Ta3N5 (001) grown on Nb2O5 (100) was studied in r²SCAN+rVV10 with HSE06 band edges, where its valence band lineup (film measured from the substrate) equals 2.64 eV and its conduction band lineup (film measured from the substrate) equals 0.767 eV.
Within r²SCAN+rVV10, monoclinic CsPbTaO4 in P21/m, No. 11 is found to have an effective mass of electrons of 0.65 m0.
Within DFT (r2SCAN), Nb2MnRh3 in Cmmm is found to have a Nb 4d electron count per atom (filled states) of 4.1, a Nb 4d-band center vs. E_F (occupied states) of -2.96 eV, a Mn 3d electron count per atom (filled states) of 5.5, a Mn 3d-band center vs. E_F (occupied states) of -2.91 eV, a Rh 4d electron count per atom (filled states) of 8.3 and a Rh 4d-band center vs. E_F (occupied states) of -3.14 eV.
Within DFT (r2SCAN), HoRh3B2 in P6/mmm is found to have a volume of 13 Å³ per atom.
orthorhombic Ca6In5Bi in Cmmm, No. 65 was studied in DFT (r2SCAN), where its In 5s electron count per atom (filled states) equals 1.6, its In 5s-band center vs. E_F (occupied states) equals -5.33 eV, its In 5p electron count per atom (filled states) equals 2.7, its In 5p-band center vs. E_F (occupied states) equals -1.67 eV, its Bi 6s electron count per atom (filled states) equals 1.8 and its Bi 6s-band center vs. E_F (occupied states) equals -11.05 eV.
rhombohedral Sc2ZnB6 in R-3m, No. 166 was studied in DFT (r2SCAN), where its crystallographic density D_x equals 4.16 g/cc, its decomposition energy (negative if stable) equals 126 meV/atom, its E_coh per atom equals 5.67 eV per atom and its DOS(E_F) equals 0.27 per eV per atom.
cubic VMo in Fd-3m, No. 227 was studied in OFR2, where its volume equals 14 Å³ per atom.
Within DFT (r2SCAN), an orthorhombic Mn5B6(111) slab in Cmmm, No. 65 is found to have a surface energy of 2.4 J/m².
tetragonal NbAs (niobium monoarsenide) in I41md, No. 109 ((110) plane strained biaxially by +2%) was studied in vdW-DF3-opt2, where its lowest zone-center optical phonon frequency (negative if imaginary) equals 139.0 cm⁻¹.
Within r²SCAN+U, Sr3NiPtO6 in R-3c is found to have a linear thermal expansion coefficient α_a at room temperature of 13.1 ppm/K, an α_b (300 K) of 13.1 ppm/K and an axial thermal expansivity α_c at room temperature of 11.2 ppm/K.
orthorhombic Rb2PdI2Br2 in Pmm2, No. 25 was studied in r²SCAN+rVV10, where its effective hole mass parallel to a equals 1.3 m0, its effective hole mass parallel to b equals 3.0 m0 and its c-axis hole mass m_h,c equals 4.1 m0.
Mobile electrons in tetragonal Pt5AlP in P4/mmm, No. 123 was studied in HSE06 + SOC, where its peak relaxation-time-normalized power factor at room temperature equals 0.19 ×10¹⁰ W/(m K² s), its peak relaxation-time-normalized power factor at 600 K equals 1.0 ×10¹⁰ W/(m K² s) and its peak relaxation-time-normalized power factor at 900 K equals 2.6 ×10¹⁰ W/(m K² s).
rhombohedral Ba2Cr7O14 in R-3m, No. 166 was studied in r²SCAN+U, where its average partial charge on barium by Bader partitioning equals 1.62 e, its average partial charge on chromium by Bader partitioning equals 1.93 e and its average partial charge on oxygen by Bader partitioning equals -1.20 e.
Within r²SCAN+D4, trigonal IrTe2 (iridium ditelluride) in P-3m1, No. 164 is found to have an energy of exfoliation of 45.3 meV/Å² and an exfoliation energy without dispersion correction of 26.89 meV/Å².
In on Ta's site in InTa(PO4)2(SO4) in Cc was studied in r²SCAN with HSE06 band edges (remark: further charges may be stable), where its zero-phonon line (ZPL) for electron capture at q = -1 equals 2.75 eV, its Franck–Condon relaxation energy on electron trapping by the -1 charge state equals 1.36 eV, its avg. phonon energy (e⁻ capture at q = -1) equals 79 meV, its lower bound to the Huang-Rhys S factor for electron capture at a centre in charge state -1 equals 17.2, its classical barrier for nonradiative electron capture in the -1 charge state equals 0.36 eV and its free-to-bound emission peak (radiative electron capture, initial q = -1) equals 1.39 eV.
rhombohedral BaZnGa2 in R-3m, No. 166 was studied in DFT (r2SCAN), where its ħω_p (intraband, unscreened) equals 4.33 eV, its smallest eigenvalue of the unscreened plasma frequency tensor equals 3.13 eV, its first (lowest) plasmon energy equals 10.59 eV, its negative of the ratio of the real to the imaginary part of the permittivity at 633 nm equals 0.03, its solar absorptivity of the opaque material equals 46 % and its fraction of daylight transmitted by a 10-nm-thick film equals 30 %.